Computed values

| crystal | symmetry | functional | result |
|---|---|---|---|
| Hf₃VZn₈ | R3m | r2SCAN meta-GGA | unit-cell volume (hexagonal axes) 560.9 Å³; number of formula units Z 3; volume per atom 15.58 Å³ |
| Y2O3 | R-3c | PET-OMat-S (machine-learned potential) | unit-cell volume (hexagonal axes, Z = 6) 442.5 Å³; volume per atom 14.75 Å³ |
| L12-ordered Cu₃Ag | - | OFR2 | unit-cell volume (Z = 1) 50.88 Å³ |
| Nb₃Se₄ | P6₃/m | vdW-DF | unit-cell volume (Z = 2) 326.7 Å³ |
| BeCd₂O₃ | Cmc2₁ | SevenNet-l3i5 (machine-learned potential) | unit-cell volume 300.7 Å³; number of formula units Z 4 |
| Cd₂NiO₂(BO₃) | Pbam | r2SCAN+U | unit-cell volume 397.8 Å³; number of formula units Z 4 |
| antimony trisulfide | R3̄c | r2SCAN meta-GGA | unit-cell volume (hexagonal axes) 842.7 Å³; number of formula units Z 6; volume per atom 28.09 Å³ |
| InGa3Te2Se2 | P3m1 | DFT-LDA | unit-cell volume 219.7 Å³; number of formula units Z 1 |
| InGa2S3 | C2/m | rev-vdW-DF2 | unit-cell volume 560.5 Å³; number of atoms in the cell 24 |
| Li₃NiMn₂O₆ | C2 | r2SCAN+U | unit-cell volume (24 atoms) 210.7 Å³; volume per atom 8.780 Å³ |
| zinc-blende indium antimonide | - | DFT (PBEsol) | unit-cell volume (Z = 4) 277.4 Å³ |
| zinc thioaluminate | R3m | PBE+D3(BJ) | unit-cell volume (hexagonal axes) 801.6 Å³; number of atoms in the cell 42 |